When trigonal Mg2HgAs2 (space group P3m1, No. 156) is calculated with r2SCAN+rVV10, the net moment per formula unit is 0.00 μB.
When D03 Fe3Si is calculated with B3LYP, the net magnetic moment per formula unit is 0.19 μB.